Computed values

| compound | symmetry | case | measured | functional | remark | result |
|---|---|---|---|---|---|---|
| NaFePt2O6 | P2_1/m, monoclinic | - | - | r²SCAN+U | - | cell volume per atom 11.4 Å³ per atom |
| CsNa2LuF6 | P2_1, monoclinic | - | - | r²SCAN | - | theoretical density 4.53 g/cm3; formation energy with respect to competing phases 57 meV per atom; cohesion energy 4.76 eV per atom |
| 1T-SnS2 | - | -0.8% biaxial strain in the (0001) plane | unstrained SnS2 (P-3m1): static permittivity = 6.2 (along c, infrared reflectivity) | PBE+D3(BJ) | - | static dielectric constant 15.0 |
| BiSbTe3 | P2_1/m, monoclinic | sheet, 1 layer | - | PBE+D3(BJ) | doubtful | cleavage energy E_cl 0.41 J/m2 |
| Eu2FeN2H2 | I4/mmm | - | - | r²SCAN | - | magnetization M 2.28 Bohr magnetons per atom |
| KMgP | P4/nmm, tetragonal | - | - | r²SCAN+rVV10 | - | theoretical density 2.13 g/cm3; cohesion energy 2.91 eV per atom |
| TlCu2PdO4 | I4/mmm | - | - | r²SCAN+rVV10 | - | maximum altermagnetic spin splitting 0.64 eV; average altermagnetic spin splitting 0.113 eV; energy gain of the most stable altermagnetic configuration over the lowest non-altermagnetic one 1.9 meV per magnetic atom |
| Sr2PbFeO6 | I4/m | - | - | r²SCAN+U | - | magnetization M 0.00 Bohr magnetons per atom |